Calculated properties

Q: What does r²SCAN+rVV10 give for monoclinic Bi2O2(SO3) (Pc)?
A: The energy of formation is -1.40 eV/atom.

Task: estimate the r²SCAN+rVV10 result for triclinic C16H28N2NiO8 (P-1).
Answer: energy of formation -0.36 eV/atom

Q: What does r²SCAN give for cubic Y4AsSe3 (Pm-3m)?
A: The energy of formation is -2.00 eV/atom.

Q: What does PBE0 give for WO2F (I4/mcm)?
A: The energy of formation is -2.15 eV/atom.

Task: estimate the r²SCAN+U result for triclinic Mg3RuW4O16 (P-1).
Answer: energy of formation -2.30 eV/atom

Task: estimate the r²SCAN result for Nb2AlC MAX phase (P6_3/mmc).
Answer: energy of formation -0.63 eV/atom

Task: estimate the r²SCAN+rVV10 result for monoclinic Ag2In2SeS3 (C2).
Answer: energy of formation -0.54 eV/atom

Task: estimate the r²SCAN result for Fe3Ni2Rh2 (C2/m).
Answer: energy of formation -0.07 eV/atom

Task: estimate the r²SCAN result for tetragonal FeAl2S4 (I-4).
Answer: energy of formation -1.05 eV/atom

Task: estimate the r²SCAN result for pentlandite-type Co8RuS8.
Answer: energy of formation -0.47 eV/atom

Task: estimate the BEEF-vdW result for Na2LaRuO6 (Fm-3m).
Answer: energy of formation -1.66 eV/atom

Task: estimate the r²SCAN result for hexagonal La3CoGa3Ge2 (P-62m).
Answer: energy of formation -0.67 eV/atom

Task: estimate the r²SCAN+U result for orthorhombic Sr2V2OF10 (Cmce).
Answer: energy of formation -3.49 eV/atom

Q: What does r²SCAN give for Y2HfO5 (Pnma)?
A: The energy of formation is -3.84 eV/atom.

Q: What does rSCAN give for rhombohedral NbWB4 (R-3m) (superlattice, 2/2 stacking) (remark: doubtful: it includes the strain energy of another functional's geometry)?
A: The energy of formation is -0.50 eV/atom.

Task: estimate the PET-OMAD-S (machine-learned potential) result for In5AlP5As (P3m1).
Answer: energy of formation -0.24 eV/atom

Task: estimate the r²SCAN+rVV10 result for monoclinic WInOCl4 (C2/m).
Answer: energy of formation -1.32 eV/atom

Q: What does r²SCAN+U give for NiMn3Cl8 (C222)?
A: The energy of formation is -1.46 eV/atom.

Task: estimate the PET-MAD-S 1.6 (machine-learned potential) result for tetragonal RhAuCd2In2 (P4mm) (superlattice, 3/3 stacking).
Answer: energy of formation -0.24 eV/atom

Task: estimate the r²SCAN+D4 result for TlGa3O4Cl4 (Fmm2).
Answer: energy of formation -1.52 eV/atom

Q: What does r²SCAN+rVV10 give for orthorhombic Cd2ZnTe2Se (Cmc2_1)?
A: The energy of formation is -0.59 eV/atom.

Task: estimate the r²SCAN result for monoclinic TlBa2OsO6 (C2/m).
Answer: energy of formation -1.91 eV/atom

Q: What does MACE-MPA-0 (a learned potential that was trained on PBE), at its own relaxed structure and not DFT's give for cubic ReSi (P2_13)?
A: The energy of formation is -0.32 eV/atom.
Measurements on it find a formation enthalpy of -52.7 kJ/mol, or -0.273 eV/atom (cubic, 298 K, uncertainty 20.9 kJ/mol).

Task: estimate the r²SCAN result for Hf2Pt3 (I4/mmm).
Answer: energy of formation -1.18 eV/atom